Calculated properties

Compound, Symmetry, System, Method, Result
wurtzite AlN, P63mc, Mg on Al's site next to Sc on Al's site, HSE06 hybrid DFT, binding energy (positive if they attract) (Fermi level at the valence band's top) 0.03 eV; binding energy (positive if they attract) (Fermi level at mid-gap) 0.01 eV; binding energy (positive if they attract) (Fermi level at the conduction band's bottom) 0.01 eV; binding energy (positive if they attract) (between neutral defects) 0.03 eV
triclinic C32H26N2O12, "P-1, #2", -, r2SCAN+rVV10 shifted to the HSE06 gap, refractive index at 589 nm (at 39° from a) 1.16; refractive index at 589 nm (at 52° from a) 2.02; refractive index at 589 nm (at 47° from c) 2.17